DFT results

Ir-Pd-Zn-In compound IrPdZnIn (Pmmm) / r2SCAN / elastic constant (C11): 205 GPa / elastic constant (C12): 159 GPa / elastic constant (C13): 171 GPa / elastic constant (C22): 252 GPa / elastic constant (C23): 112 GPa / elastic constant (C33): 266 GPa
SnIr₂Te₂S (Pc) / HSE06 / computed band gap: 1.0 eV
La₂Pt₂Te (lanthanum platinum telluride) (P4/mbm) / r2SCAN+rVV10 / states at the Fermi level: 0.30 per eV per atom
Ti-Pd-Pt compound Ti₂PdPt (P4/mmm) / r2SCAN / mean field temperature: 332 K / magnon bandwidth: 609 meV